First-principles data

crystal; symmetry; system; functional; remark; result
Ca2VO4; I4/mmm; on the lattice of Sr2VO4; PBEsol+DMFT; -; electronic heat capacity coefficient γ 34.664 mJ/(mol K²)
TiMnPt₂; I4/mmm; -; r²SCAN, harmonic; -; "ratio of the lowest phonon gap's upper edge to its lower (1 if there is no gap) by r2SCAN 1; zero-point energy by r2SCAN 29.2 meV per atom; vibrational entropy at 298 K by r2SCAN 139.2 J/(mol K)"
Ti₂Ir₃Ga₂; R3̄m; -; DFT-r2SCAN; -; "energy above hull 86 meV/atom; cohesive energy 5.99 eV/atom; states at Fermi level 0.26 per eV per atom; unenhanced Sommerfeld coefficient 4.34 mJ/(mol K²); density 12.28 g/cm³; formation energy with spin-orbit coupling -0.774 eV/atom"
a-C₈₆B₈H₆ (mass density 3.199 g cm⁻³); -; -; r²SCAN+rVV10; "a learned potential made the glass; the glass is under strong stress"; "vibrational entropy at 300 K 0.410 k_B per atom; zero-point energy 182 meV/atom"
NbNi₂Ir; Cmcm; -; r²SCAN, harmonic; -; "ratio of the lowest phonon gap's upper edge to its lower (1 if there is no gap) by r2SCAN 1; zero-point energy by r2SCAN 33.6 meV per atom; vibrational entropy at 298 K by r2SCAN 121.6 J/(mol K)"
Mg₄AuGe; P4/mmm; -; DFT-r2SCAN; -; "energy above hull 66 meV/atom; cohesive energy 2.72 eV/atom; states at Fermi level 0.32 per eV per atom; unenhanced Sommerfeld coefficient 4.56 mJ/(mol K²); density 4.67 g/cm³; formation energy with spin-orbit coupling -0.381 eV/atom"
Y2AlSi3; Fmmm; -; DFT-r2SCAN; -; "energy above hull 72 meV/atom; cohesive energy 4.89 eV/atom; states at Fermi level 0.52 per eV per atom; unenhanced Sommerfeld coefficient 7.38 mJ/(mol K²); density 4.08 g/cm³"
Sm₂Au₉Al₁₄; I4/mmm; temperature: melting, phases: both; ab initio molecular dynamics (r²SCAN, at a learned potential's melting point); -; "heat of fusion by ab initio dynamics 658 kJ/mol; change of volume on melting 2.4 %; density of the melt at the calculated melting point, by ab initio dynamics 8.03 g/cm³; density of states at the Fermi level of the melt at the calculated melting point, by ab initio dynamics 0.38 per eV and atom; volume of the crystal at the calculated melting point, by ab initio dynamics 19.80 Å³ per atom"
Y₄CoGe₈; Pmm2; -; DFT-r2SCAN; -; "energy above hull 33 meV/atom; cohesive energy 4.67 eV/atom; states at Fermi level 0.37 per eV per atom; unenhanced Sommerfeld coefficient 11.3 mJ/(mol K²); density 6.28 g/cm³"
Mn₂FeAl; Imm2; -; DFT-r2SCAN; -; "energy above hull 25 meV/atom; cohesive energy 3.84 eV/atom; states at Fermi level 0.42 per eV per atom; unenhanced Sommerfeld coefficient 3.96 mJ/(mol K²); density 6.18 g/cm³"
a-Zr₀.₇La₀.₃O₁.₃₄₅N₀.₃₃₆; -; -; r²SCAN+rVV10; a learned potential made the glass; "vibrational entropy at 300 K 2.55 k_B per atom; zero-point energy 62.5 meV/atom"
MgMn2NP; Cmcm; -; PBEsol+DMFT; -; electronic heat capacity coefficient γ 17.125 mJ/(mol K²)
TiV₄CrGa₂; R3m; double counting: fixed, bands: pbesol, kelvin: 600; PBEsol+DMFT at 600 K with a fixed double counting; -; "magnetic ions' share of the states at the poorer edge of the gap by DMFT, taken as 0 if there is no gap or a wide band sets it 0.00 %; electronic heat capacity coefficient by DMFT 19.2 mJ/(mol K²)"
ZrTiCoPd; P4mm; -; DFT-r2SCAN; -; "energy above hull 87 meV/atom; cohesive energy 5.26 eV/atom; states at Fermi level 0.58 per eV per atom; unenhanced Sommerfeld coefficient 5.48 mJ/(mol K²); density 8.00 g/cm³"
Ta2Nb; P-3m1; -; DFT-r2SCAN; -; "energy above hull 0.0 meV/atom; cohesive energy 7.46 eV/atom; states at Fermi level 1.19 per eV per atom; unenhanced Sommerfeld coefficient 8.43 mJ/(mol K²); density 13.95 g/cm³; formation energy with spin-orbit coupling -0.010 eV/atom"
TbPtGe2; Immm; -; DFT-r2SCAN; 4f levels left out; "energy above hull 0.0 meV/atom; states at Fermi level 0.27 per eV per atom; unenhanced Sommerfeld coefficient 2.52 mJ/(mol K²); density 10.73 g/cm³; formation energy with spin-orbit coupling -0.936 eV/atom"
RbSr₂AsI₂; P3̄m1; -; PET-MAD, harmonic, on a structure that the potential relaxed and DFT didn't; -; "ratio of the lowest phonon gap's upper edge to its lower (1 if there is no gap) by a learned potential 1.06; zero-point energy by a learned potential 17.1 meV per atom; vibrational entropy at 298 K by a learned potential 286.2 J/(mol K)"
La₂Mg₄PdCu; Amm2; -; DFT-r2SCAN; -; "energy above hull 0.0 meV/atom; cohesive energy 3.19 eV/atom; states at Fermi level 0.48 per eV per atom; unenhanced Sommerfeld coefficient 9.12 mJ/(mol K²); density 4.79 g/cm³"
VSe₂; R3m; -; PBEsol+DMFT; -; electronic heat capacity coefficient γ 14.325 mJ/(mol K²)
FeSb(P₂O₇)₂; Pna2₁; -; harmonic phonons (r²SCAN+U, with PBEsol+U's Born charges); -; "vibrational entropy at 298 K by r2SCAN+U 308 J/(mol K); harmonic heat capacity at 298 K by r2SCAN+U 314 J/(mol K); lowest phonon among the waves that double the cell (negative if imaginary) by r2SCAN+U 37 cm⁻¹; ratio of the lowest phonon gap's upper edge to its lower (1 if there is no gap) by r2SCAN+U 1.03; highest phonon at Γ without the LO shift by r2SCAN+U 1299 cm⁻¹; most imaginary phonon (negative, or 0 if there is none) by r2SCAN+U 0 cm⁻¹"
HfZrW₄; F4̄3m; -; DFT-r2SCAN; -; "energy above hull 0.0 meV/atom; cohesive energy 7.47 eV/atom; states at Fermi level 0.37 per eV per atom; unenhanced Sommerfeld coefficient 5.28 mJ/(mol K²); density 15.15 g/cm³; formation energy with spin-orbit coupling -0.137 eV/atom"
BaNi₂Sb₂; P2₁/m; -; DFT-r2SCAN; -; "energy above hull 40 meV/atom; cohesive energy 3.85 eV/atom; states at Fermi level 0.65 per eV per atom; unenhanced Sommerfeld coefficient 7.65 mJ/(mol K²); density 7.53 g/cm³; formation energy with spin-orbit coupling -0.559 eV/atom"
ScMgIn₂; P4/mmm; -; DFT-r2SCAN; -; "energy above hull 0.0 meV/atom; cohesive energy 3.07 eV/atom; states at Fermi level 0.31 per eV per atom; unenhanced Sommerfeld coefficient 2.96 mJ/(mol K²); density 5.69 g/cm³"
YRhAgAu; Pmmm; -; DFT-r2SCAN; -; "energy above hull 58 meV/atom; cohesive energy 4.54 eV/atom; states at Fermi level 0.11 per eV per atom; unenhanced Sommerfeld coefficient 1.04 mJ/(mol K²); density 11.36 g/cm³; formation energy with spin-orbit coupling -0.586 eV/atom"